Calculated properties

Calculations on RbZn2AsH2 [Cmcm] with r2SCAN yield a ⟨q_Bader⟩(Rb) of 0.82 e, a ⟨q_Bader⟩(Zn) of 0.58 e, a ⟨q_Bader⟩(As) of -1.06 e and a ⟨q_Bader⟩(H) of -0.46 e.